{"compound": "As4CuGaSi2", "space_group": "I-42m", "system": "start: HSE06", "method": "GW (G₀W₀@HSE06)", "computed VBM–CBM gap [eV]": 0.7}
{"compound": "GdH8N4Na", "space_group": "C2/c", "method": "HSE06 hybrid DFT", "computed VBM–CBM gap [eV]": 4.3}
{"compound": "BaCa2RhIn intermetallic", "space_group": "P4/mmm", "method": "r2SCAN meta-GGA", "computed VBM–CBM gap [eV]": 0.0}
{"compound": "LaFe2Ga2 intermetallic", "space_group": "I4/mmm", "method": "PBEsol+SOC", "computed VBM–CBM gap [eV]": 0.0}
{"compound": "Ba6BiP3", "space_group": "P21/m", "method": "HSE06 hybrid DFT", "computed VBM–CBM gap [eV]": 1.0}
{"compound": "sinoite (N2OSi2)", "method": "HSE06 hybrid DFT", "computed VBM–CBM gap [eV]": 6.7}
{"compound": "NaCu2TaSe4", "space_group": "P-42m", "method": "HSE06 hybrid DFT", "computed VBM–CBM gap [eV]": 2.5}
{"compound": "CrSbF6", "space_group": "R-3", "system": "+4.5% shear strain between [1-100] and [0001]", "method": "DFT (PBEsol)", "computed VBM–CBM gap [eV]": 1.5}
{"compound": "ILiMgTe", "space_group": "P3m1", "method": "DD-r2SCANH", "computed VBM–CBM gap [eV]": 4.4}
{"compound": "Ta7Ni intermetallic", "space_group": "I4/mmm", "system": "constrained to the V7Ni lattice", "method": "HSE06 hybrid DFT", "computed VBM–CBM gap [eV]": 0.0}
{"compound": "CsGaO2", "space_group": "I-42d", "method": "HSE06 hybrid DFT", "computed VBM–CBM gap [eV]": 5.0}
{"compound": "KCaPrCl6", "space_group": "P-31c", "method": "r2SCAN+rVV10", "remark": "4f levels left out", "computed VBM–CBM gap [eV]": 5.5}